Computed values

formula	space group	theory	distance to the next valence band of its spin [eV]	distance to the valence top of the other spin [eV]
Ba₇MnFe₆F₃₄	C2/m	r²SCAN+U	0.79	2.05